Calculated properties

AuYAs$_{2}$ in Cmce, #64 was studied in r²SCAN, where its Y 4d PDOS at E$_{F}$ (states/eV/Y atom) equals 0.096, its Au 5d PDOS at E$_{F}$ (states/eV/Au atom) equals 0.041, its As 4s PDOS at E$_{F}$ (states/eV/As atom) equals 0.017 and its As 4p PDOS at E$_{F}$ (states/eV/As atom) equals 0.20.

SrCaSbF2 in I4mm was studied in r²SCAN, where its Sr 4d PDOS at E$_{F}$ (states/eV/Sr atom) equals 0.067, its Ca 3d PDOS at E$_{F}$ (states/eV/Ca atom) equals 0.060, its Sb 5s PDOS at E$_{F}$ (states/eV/Sb atom) equals 0.017, its Sb 5p PDOS at E$_{F}$ (states/eV/Sb atom) equals 0.54 and its F 2p PDOS at E$_{F}$ (states/eV/F atom) equals 0.002.

Within r²SCAN, Au$_{3}$Mg$_{2}$ in Fdd2, #43 is found to have an Au 5d PDOS at E$_{F}$ (states/eV/Au atom) of 0.053.

Co$_{6}$ScGe$_{4}$ in P$\bar{6}$m2, #187 was studied in r²SCAN, where its Sc 3d PDOS at E$_{F}$ (states/eV/Sc atom) equals 0.40, its Co 3d PDOS at E$_{F}$ (states/eV/Co atom) equals 0.79, its Ge 4s PDOS at E$_{F}$ (states/eV/Ge atom) equals 0.034 and its Ge 4p PDOS at E$_{F}$ (states/eV/Ge atom) equals 0.19.

Within r²SCAN, Sc3Pd2Zn3 in P-62m is found to have a Sc 3d PDOS at E$_{F}$ (states/eV/Sc atom) of 0.99, a Pd 4d PDOS at E$_{F}$ (states/eV/Pd atom) of 0.10 and a Zn 3d PDOS at E$_{F}$ (states/eV/Zn atom) of 0.008.

Within r²SCAN, CuRh$_{2}$ in C2/m, #12 is found to have a Rh 4d PDOS at E$_{F}$ (states/eV/Rh atom) of 1.33 and a Cu 3d PDOS at E$_{F}$ (states/eV/Cu atom) of 0.38.

Within r²SCAN, Ir$_{6}$Sc$_{5}$Y in Cmmm, #65 is found to have an Y 4d PDOS at E$_{F}$ (states/eV/Y atom) of 0.099, a Sc 3d PDOS at E$_{F}$ (states/eV/Sc atom) of 0.099 and an Ir 5d PDOS at E$_{F}$ (states/eV/Ir atom) of 0.32.

Within r2SCAN+rVV10, SnPtS$_{3}$ in Pnma, #62 is found to have a Pt 5d PDOS at E$_{F}$ (states/eV/Pt atom) of 0.075, a Sn 5s PDOS at E$_{F}$ (states/eV/Sn atom) of 0.030, a Sn 5p PDOS at E$_{F}$ (states/eV/Sn atom) of 0.029 and a S 3p PDOS at E$_{F}$ (states/eV/S atom) of 0.054.

Within r²SCAN, Pt$_{4}$La$_{2}$SbAs$_{3}$ in P$\bar{4}$m2, #115 is found to have a La 5d PDOS at E$_{F}$ (states/eV/La atom) of 0.28, a La 4f PDOS at E$_{F}$ (states/eV/La atom) of 0.072, a Pt 5d PDOS at E$_{F}$ (states/eV/Pt atom) of 0.21, a Sb 5s PDOS at E$_{F}$ (states/eV/Sb atom) of 0.033, a Sb 5p PDOS at E$_{F}$ (states/eV/Sb atom) of 0.17 and an As 4s PDOS at E$_{F}$ (states/eV/As atom) of 0.035.

Zn$_{2}$CoZr$_{6}$ in P$\bar{6}$2m, #189 was studied in r²SCAN, where its Zr 4d PDOS at E$_{F}$ (states/eV/Zr atom) equals 1.22, its Co 3d PDOS at E$_{F}$ (states/eV/Co atom) equals 0.48 and its Zn 3d PDOS at E$_{F}$ (states/eV/Zn atom) equals 0.026.

Within r²SCAN, PtLaCaSr$_{2}$ in P4/mmm, #123 is found to have a Sr 4d PDOS at E$_{F}$ (states/eV/Sr atom) of 0.45, a Ca 3d PDOS at E$_{F}$ (states/eV/Ca atom) of 0.53, a La 5d PDOS at E$_{F}$ (states/eV/La atom) of 1.27, a La 4f PDOS at E$_{F}$ (states/eV/La atom) of 0.086 and a Pt 5d PDOS at E$_{F}$ (states/eV/Pt atom) of 0.066.

Within r2SCAN+rVV10, Bi$_{3}$La$_{4}$Se in P2/c, #13 is found to have a La 5d PDOS at E$_{F}$ (states/eV/La atom) of 0.47, a La 4f PDOS at E$_{F}$ (states/eV/La atom) of 0.080, a Bi 6s PDOS at E$_{F}$ (states/eV/Bi atom) of 0.002, a Bi 6p PDOS at E$_{F}$ (states/eV/Bi atom) of 0.084 and a Se 4p PDOS at E$_{F}$ (states/eV/Se atom) of 0.036.

Within r²SCAN, MnPd5Cu4 in P4/mmm is found to have a Mn 3d PDOS at E$_{F}$ (states/eV/Mn atom) of 0.17, a Pd 4d PDOS at E$_{F}$ (states/eV/Pd atom) of 0.22 and a Cu 3d PDOS at E$_{F}$ (states/eV/Cu atom) of 0.23.

Within r2SCAN+rVV10, SnY$_{5}$Te$_{5}$ in C2/m, #12 is found to have an Y 4d PDOS at E$_{F}$ (states/eV/Y atom) of 0.39, a Sn 5s PDOS at E$_{F}$ (states/eV/Sn atom) of 0.001, a Sn 5p PDOS at E$_{F}$ (states/eV/Sn atom) of 0.087, a Te 5s PDOS at E$_{F}$ (states/eV/Te atom) of 0.001 and a Te 5p PDOS at E$_{F}$ (states/eV/Te atom) of 0.040.

BiCuYb in P6$_{3}$mc, #186 was studied in r²SCAN, where its Yb 5d PDOS at E$_{F}$ (states/eV/Yb atom) equals 0.16, its Yb 4f PDOS at E$_{F}$ (states/eV/Yb atom) equals 0.22, its Cu 3d PDOS at E$_{F}$ (states/eV/Cu atom) equals 0.029, its Bi 6s PDOS at E$_{F}$ (states/eV/Bi atom) equals 0.005 and its Bi 6p PDOS at E$_{F}$ (states/eV/Bi atom) equals 0.080.

Within r²SCAN, TaRh2Cu in P4/mmm is found to have a Ta 5d PDOS at E$_{F}$ (states/eV/Ta atom) of 0.22, a Rh 4d PDOS at E$_{F}$ (states/eV/Rh atom) of 0.10 and a Cu 3d PDOS at E$_{F}$ (states/eV/Cu atom) of 0.045.